DFT-r2SCAN predicts that Ca3Pd3Ge (calcium palladium germanide) (Cmcm, orthorhombic) has a mean Bader basin volume (Ca) of 14.7 Å³, a mean Bader basin volume (Pd) of 28.5 Å³ and a mean Bader basin volume (Ge) of 25.0 Å³.